Formula & Symmetry & Method & Splitting between the spin-up and spin-down conduction band minima [eV] & Vertical energy gap from the conduction band edge to the next band up [eV] & Smallest separation ΔE$_{min}$ to the next band for near-edge hole states [eV] & Lowest hole effective mass in any crystal direction [mₑ] & Energy separation between the VBM and the opposite-spin valence band edge [eV] & Vertical energy spacing from the valence band edge to the next band below [eV] \\
\hline
Zn$_{5}$BeSe$_{4}$Br$_{4}$ & #35 & a calculation of effective masses (r²SCAN on HSE06's structure, without spin-orbit coupling) & 0.00 & 1.23 & 0.04 & 0.34 & 0.00 & 0.13 \\